compound, space group, case, theory, result
NiCrO(PO4), "C2/c, #15", 600 K, r2SCAN+U, lattice thermal conductivity within one 100 nm grain (a) 5.7 W/(m K); lattice thermal conductivity within one 100 nm grain (b) 5.3 W/(m K); lattice thermal conductivity within one 100 nm grain (c) 4.1 W/(m K)
NiTeO3, Pnma, -, HSEsol, formation energy -1.20 eV/atom
CuGaAlO4, "P4122, #91", -, r²SCAN, rms displacement along one axis at 0 K (Cu) 0.039 Å; rms displacement along one axis at 0 K (Ga) 0.035 Å; rms displacement along one axis at 0 K (Al) 0.043 Å; rms displacement along one axis at 0 K (O) 0.051 Å
Cu2InAlTe4, "I-4, #82", -, r2SCAN+rVV10, energy above hull 2 meV/atom; cohesive energy 3.45 eV/atom; density 5.70 g/cm³; formation energy with spin-orbit coupling -0.354 eV/atom